Q: What does r²SCAN give for the (10-10) surface of hexagonal ZrO (space group P-62m) (ending in O over Zr)?
A: The outward displacement of the outermost O atoms relative to the slab centre is 0.07 angstrom.

Task: estimate the r²SCAN result for Hf4GeC2As (space group P-6m2).
Answer: interband part of Im ε(ω) at a photon energy of 0.5 eV 56, interband part of Im ε(ω) at a photon energy of 0.75 eV 28, interband part of Im ε(ω) at a photon energy of 1 eV 22, interband part of Im ε(ω) at a photon energy of 1.25 eV 22, interband part of Im ε(ω) at a photon energy of 1.5 eV 25 and interband part of Im ε(ω) at a photon energy of 2 eV 17

Task: estimate the HSE result for interstitial H in monoclinic BaIn2O4 (space group P2_1/m) (remark: further charges may be stable).
Answer: trap level Et − Ev (+/−) 3.58 eV and trap depth Ec − Et (+/−) 0.12 eV

Task: estimate the r²SCAN result for tetragonal CaZnAl3 (110) (space group I4mm).
Answer: surface energy γ 1.11 J m-2

Task: estimate the r2SCAN+rVV10 result for trigonal InGeAsS (space group P3m1) (at 600 K).
Answer: frequency at which the normalised accumulated lattice thermal conductivity for 100 nm crystallites reaches 50% 66 1/cm and frequency at which the normalised accumulated lattice thermal conductivity for 100 nm crystallites reaches 90% 111 1/cm

Task: estimate the r2SCAN + spin-orbit coupling result for free holes in hexagonal BaTaS3 (space group P6_3/mmc) (remark: The undoped crystal's own electrons and holes change the coefficient by 10 μV/K or more up to 10²¹ per cm³ at 300 K, up to 10²¹ at 600 K and up to 10²¹ at 900 K, and the second set's often at heavier doping and lower temperature too. Those values, of which some even have their sign reversed, hang on the overlap, and on giving electrons and holes the same relaxation time. r2SCAN can close a real gap).
Answer: S (300 K, doping 1e+18 cm⁻³) 0 uV/K, S (300 K, doping 1e+19 cm⁻³) 0 uV/K, S (300 K, doping 1e+20 cm⁻³) -1 uV/K and S (300 K, doping 1e+21 cm⁻³) -3 uV/K

Q: What does r²SCAN give for SrAgAu2In (space group I-4m2)?
A: The N(EF) including spin-orbit coupling is 0.32 per eV per atom.

Task: estimate the r²SCAN result for La2Cu2GeZn (space group P-6m2).
Answer: volumetric mass density 6.764 g/cm³, average nearest-neighbor distance 2.722 angstrom, lattice parameter along the a axis 4.286 angstrom, unit-cell parameter c 8.378 angstrom and mean distance between the zinc site and the 3 closest atoms 2.474 angstrom

Q: What does r²SCAN give for tetragonal ThMn2Ge2 (space group I4/mmm)?
A: The avg. Im ε_inter for λ from 800 to 2500 nm is 28.

Q: What does r²SCAN give for tetragonal Ca2Rh3PtSb4 (space group P-4m2)?
A: The dNN(Rh–Sb) is 2.57 angstrom, the dNN(Pt–Sb) is 2.66 angstrom and the dNN(Ca–Rh) is 3.42 angstrom.

Q: What does r²SCAN give for orthorhombic AgZnGa3 (space group Cmcm)?
A: The 450 nm reflectance is 79 %, the 550 nm reflectance is 78 %, the 633 nm reflectance is 78 % and the 650 nm reflectance is 77 %.

Q: What does r2SCAN+rVV10 give for Si replacing N (next to 3 Ga and 1 In) in rhombohedral InGa3N2As2 (space group R3m) (1 in 8) (remark: doubtful)?
A: The energy of substitution is 0.07 eV.

Q: What does GGA-PBEsol give for orthorhombic TiMoPtAl3 (space group Amm2)?
A: The lowest optical-branch frequency at the BZ center (negative for an imaginary mode) is 122.3 1/cm.

Q: What does r2SCAN+rVV10 give for monoclinic MnGeS3 (space group P2_1/m) (remark: the magnetic order is undecided)?
A: The maximum on-site magnetic moment is 3.65 Bohr magnetons, the saturation magnetic polarisation Js is 0.40 T, the unsigned degree of spin polarisation at EF is 63 % and the energy change from FM to the most stable non-FM ordering is 0.0 meV per magnetic atom.

Task: estimate the r2SCAN+U result for a neutral vacancy on the Ti sublattice in CrVO4-type TiPO4 (space group Cmcm) (Ti-rich).
Answer: total magnetic moment change ΔM 2 Bohr magnetons

Task: estimate the r²SCAN result for C16 Zr2Ni (space group I4/mcm).
Answer: bulk modulus B 123 GPa
In experiments on it, the bulk modulus is 119 GPa (CuAl2 type (C16), extrapolated to 0 K).